According to HSE06 hybrid DFT, TiMo2Co in Imm2, #44 has a unit cell volume (Z = 2) of 117.2 Å³. According to rigid-ion Morse (force field), Sr2ZrSnO6 in P4/mmm, #123 has a unit cell volume of 139.5 Å³ and a number of formula units Z of 1. At the r2SCAN meta-GGA level, V4AlSn in P4/mmm shows a unit cell volume of 92.10 Å³ and a number of atoms in the cell of 6. According to HSE06 hybrid DFT, KSbSeTe in R3m has a unit cell volume (hexagonal axes) of 387.4 Å³ and a number of formula units Z of 3. At the r2SCAN meta-GGA level, Au3InAl in P2_1/m, #11 shows a unit cell volume (Z = 2) of 190.2 Å³ and a volume per atom of 19.02 Å³. At the r2SCAN meta-GGA level, Zr2SiGeO8 in Cm shows a unit cell volume of 302.9 Å³ and a number of formula units Z of 2. At the GGA-PBE level, Ta3IrNi2 in Pmma shows a unit cell volume of 180.5 Å³, a number of atoms in the cell of 12 and a volume per atom of 15.04 Å³. According to r2SCANh, Bi2O2(SO3) in P1 has a unit cell volume of 115.8 Å³, a number of atoms in the cell of 8 and a volume per atom of 14.47 Å³. At the HSEsol level, Ba3SiTeS4 in Pnma, #62 shows a unit cell volume of 1090 Å³ and a number of atoms in the cell of 36. At the PET-OMAD-S (machine-learned potential) level, Au3In2 in P-3m1, #164 shows a unit cell volume of 103.1 Å³, a number of atoms in the cell of 5 and a volume per atom of 20.63 Å³. At the DFT-LDA level, BaCdPt in P4/nmm, #129 shows a unit cell volume of 152.0 Å³ and a number of atoms in the cell of 6. According to r2SCAN+rVV10, Na6MoBr12 in R-3, #148 has a unit cell volume (hexagonal axes) of 1704 Å³ and a number of atoms in the cell of 57. At the r2SCAN+rVV10 level, BaLaPdAu in Pmmn, #59 shows a unit cell volume (Z = 2) of 230.1 Å³. According to r2SCAN+rVV10, cadmium hydroxybromide (Cd(OH)Br) in C2/m, #12 has a unit cell volume of 269.6 Å³ and a number of atoms in the cell of 16. At the r2SCAN meta-GGA level, Mg3Hf2Nb2S8 in Cm, #8 shows a unit cell volume of 528.9 Å³ and a number of formula units Z of 2. According to r2SCAN meta-GGA, TiTa2P in Cmcm, #63 has a unit cell volume (16 atoms) of 259.2 Å³.